{"compound": "half-Heusler VRuSb", "system": "(1 1 0)-oriented surface, 8.4 Å slab", "method": "DFT-PBEsol", "work function [eV]": 4.38}
{"compound": "C36 NbZn2", "space_group": "P63/mmc", "system": "(11-22) surface", "method": "DFT-r2SCAN", "work function [eV]": 4.24}